Computed values

monoclinic RbLiNpBr5 (C2/c)
functional: r2SCAN+rVV10
energy above hull: 71 meV/atom
cohesive energy: 3.71 eV/atom
density: 4.29 g/cm³
formation energy with spin-orbit coupling: -1.829 eV/atom

RhPt2Zn (Cmmm)
functional: HSEsol
density of states within about 0.4 eV of the Fermi level: 0.537 states/eV per atom

rhombohedral LiCe3Pa3S8 (R-3m)
functional: r2SCAN meta-GGA
field gradient Vzz (Li): 0.00 ×10²¹ V/m²

rhombohedral RhNb3(PO4)6 (R3)
functional: r2SCAN meta-GGA
electron mass (in the ab plane): 7.0 m_e
electron mass (along c): 5.6 m_e

MgSe0.5Te0.5 (P63mc), disordered solid solution
functional: HSE06 hybrid DFT
computed band gap with spin-orbit coupling: 2.91 eV
computed gap bowing: 1.80 eV
bowing with spin-orbit coupling: 1.74 eV

LaTiTeO6 (P312)
functional: HSE06 hybrid DFT
computed band gap: 0.6 eV

monoclinic SrCa2PuSe4 (P2/m)
functional: r2SCAN+rVV10
mean Bader charge (Sr): 1.46 e
mean Bader charge (Ca): 1.48 e
mean Bader charge (Pu): 1.48 e
mean Bader charge (Se): -1.48 e

cubic Y12Co6Si (Im-3)
functional: r2SCAN meta-GGA
volume: 24 Å³ per atom

tetragonal NdCuOTe (P4/nmm)
functional: r2SCAN meta-GGA
volume: 20 Å³ per atom

Hf4Sb3 (I-43d)
functional: r2SCAN meta-GGA
formation energy: -0.5 eV per atom

monoclinic RbMnTiCl6 (C2/c)
functional: r2SCAN+U+rVV10
site moments (Mn): 4.48 μB
site moments (Ti): 0.85 μB

K3LuBr6 (C2/m), on the lattice of K3LaBr6
functional: r2SCAN meta-GGA
lowest optical phonon at the zone centre (negative if imaginary): 16.23 cm⁻¹
mean electronic relative permittivity: 2.541
long-wavelength refractive index (mean over directions): 1.594

CdZn4O5 (Pmn21)
functional: r2SCAN meta-GGA
volume: 12 Å³ per atom

ScAlO3 perovskite (Pnma)
functional: r2SCAN meta-GGA
rms displacement along one axis at 0 K (Sc): 0.040 Å
rms displacement along one axis at 0 K (Al): 0.041 Å
rms displacement along one axis at 0 K (O): 0.050 Å

orthorhombic CaAl2Te4 (Cccm)
functional: HSE06 hybrid DFT
computed least direct gap: 2.27 eV
computed band gap with spin-orbit coupling: 1.94 eV
computed least direct gap with spin-orbit coupling: 2.19 eV

monoclinic KFeTi2O6 (C2/c), substitutional S on the O site (S(O)) (site 3 of 3), site fraction 1/24
functional: r2SCAN meta-GGA
remark: not the ground state
lattice constant a: 9.465 Å
lattice constant b: 11.58 Å
lattice constant c: 6.197 Å
mean distance from the doped site to its 2 nearest neighbours: 2.267 Å
change in volume per atom: 3.378 %

SrSiH6 (R-3m)
functional: HSE06 hybrid DFT
computed band gap: 2.9 eV

B2 ScAg (Pm-3m)
functional: r2SCAN meta-GGA
unscreened plasma energy of free electrons: 5.38 eV
lowest plasmon: 3.92 eV
width of clear window above plasmon: 0.00 eV
plasmonic quality −ε1/ε2 at 633 nm: 0.31
sunlight absorbed by an opaque piece: 42 %
daylight through a 10 nm film: 52 %

junction between Hg0.5Zn0.3125Mg0.1875Te and Zn0.1875Cd0.0625Mg0.75Te, pseudomorphic on CdTe(001)
functional: HSE06 with spin–orbit coupling
electron barrier from the first layer into the second: 1.077 eV
hole barrier from the first layer into the second: 0.661 eV
computed first layer's gap: 0.722 eV
computed second layer's gap: 2.460 eV

tetragonal HfZr4TiSi4 (P4/m)
functional: r2SCAN meta-GGA
states at the Fermi level: 0.57 per eV per atom

orthorhombic RbScGaF7 (Immm)
functional: DFT (PBEsol)
median energy of the optical transitions: 12.50 eV
energy relative to the Amm2 order: -10.96 meV/atom

monoclinic Al2Si2O7 (C2/m)
functional: DFT (PBEsol)
remark: doubtful: two programs disagree under PBEsol
lowest optical phonon at the zone centre (negative if imaginary): 14.38 cm⁻¹

rhombohedral K3Tl3SnO8 (R-3m), evaluated at temperature T = 300 K
functional: r2SCAN meta-GGA
cubic forces at classical thermal displacements percent of harmonic: 19
four phonon percent of heat carrying phonons scattering: 6
tunnelling percent of conductivity: 11

YNiAl5 (P4/mmm)
functional: r2SCAN meta-GGA
interband ε2 (0.5 eV): 14
interband ε2 (0.75 eV): 15
interband ε2 (1 eV): 20
interband ε2 (1.25 eV): 23
interband ε2 (1.5 eV): 20
interband ε2 (2 eV): 24

tetragonal LaNiPdSn2 (P4/nmm)
functional: r2SCAN meta-GGA
wavelength (dip in reflectance): 430 nm
reflectance (dip in reflectance): 36 %

bilayer with SnSb2Te4 on top of TiNBr
functional: HSE06 with r2SCAN's spin-orbit shift
remark: unreliable, as it has next to no gap
computed lower sheet's gap: 1.60 eV
computed upper sheet's gap: 0.585 eV

SrBiBS4 (C2/m), holes
functional: HSE06 with spin–orbit coupling
highest power factor over relaxation time (300 K): 5.4 ×10¹⁰ W/(m K² s)
highest power factor over relaxation time (600 K): 13 ×10¹⁰ W/(m K² s)
highest power factor over relaxation time (900 K): 20 ×10¹⁰ W/(m K² s)

rhombohedral Ag3NbS3Se (R3m), with the lattice vectors of Ag3VS3Se
functional: DFT (PBEsol)
computed smallest direct gap: 1.922 eV

Bi2ZnB2O7 (Pba2)
functional: r2SCAN meta-GGA
highest polar longitudinal frequency: 1421 cm-1

hexagonal BaZnBe2O4 (P-62c)
functional: r2SCAN with spin–orbit coupling
r2SCAN gap with the coupling: 3.26 eV

Ca2Ir2In3Ge (Cm)
functional: r2SCAN meta-GGA
remark: metallic, and in good metals electrons carry most of the heat
bulk over shear modulus: 2.26
longitudinal sound speed: 3.78 km/s
transverse sound speed: 2.00 km/s
mean sound speed: 2.23 km/s
Debye temperature: 239 K
minimum lattice thermal conductivity: 0.56 W/(m K)

orthorhombic CaCoSi2 (Cmcm)
functional: r2SCAN meta-GGA
density: 3.89 g/cm³
energy above competing phases: 58 meV/atom
cohesive energy: 4.52 eV/atom
states at Fermi level: 0.34 per eV per atom